Simulation summary

Compound	Space group	Theory	Remark	Result
monoclinic GeIn<sub>2</sub>Te<sub>6</sub>	#15	r2SCANh	-	unit cell volume (36 atoms) 1476 Å³
monoclinic O<sub>6</sub>RhWY	#14	DFT-r2SCAN	-	unit cell volume (36 atoms) 425.9 Å³
Fe2Co3Ge	P-3m1	DFT-r2SCAN	-	unit cell volume (Z = 2) 138.6 Å³
trigonal CGaGeV	#156	DFT-PBEsol	doubtful	unit cell volume (Z = 2) 124.3 Å³
CsCdBrCl2	P4/mmm	r2SCAN+rVV10	-	unit cell volume 149.9 Å³; number of formula units Z 1
monoclinic InPd<sub>5</sub>	#12	DFT-r2SCAN	-	unit cell volume 187.0 Å³; number of formula units Z 2; volume per atom 15.59 Å³
monoclinic HO<sub>4</sub>Rb<sub>2</sub>Ta	#8	DFT-r2SCAN	-	unit cell volume 239.5 Å³; number of atoms in the cell 16
rhombohedral GaN<sub>3</sub>ZnZr	#160	DFT-r2SCAN	-	unit cell volume (hexagonal axes, 18 atoms) 216.0 Å³; volume per atom 12.00 Å³